When intermetallic Sc2ZrZn3 [P-3m1, no. 164] is calculated with DFT-r2SCAN, the magnetization M is 0.0 Bohr magnetons per atom. When GdRh2B2C [I4/mmm, no. 139] is calculated with DFT-r2SCAN, the magnetization M is 1.2 Bohr magnetons per atom. When intermetallic CoAgRu6 [P2/m, no. 10] is calculated with AM05, the magnetization M is 0.2 Bohr magnetons per atom. We ran DFT (LDA) on Tl4MnSnF12 (thallium manganese tin fluoride) [R-3m, no. 166] and found that its magnetization M is 0.2 Bohr magnetons per atom. When Ni2WSe4 (nickel tungsten selenide) [I-42m, no. 121] is calculated with r2SCAN+rVV10, the magnetization M is 0.0 Bohr magnetons per atom. When Nb3Mn8Zn [Cm] is calculated with DFT-r2SCAN, the magnetization M is 0.1 Bohr magnetons per atom. We ran revPBE on Ba2GdInSe5 [Cmc21] (remark: in its own antiferromagnetic order) and found that its magnetization M is 0.0 Bohr magnetons per atom. When RbNa2ZrF8 (rubidium sodium zirconium fluoride) [P2/m, no. 10] is calculated with DFT-r2SCAN, the magnetization M is 0.0 Bohr magnetons per atom.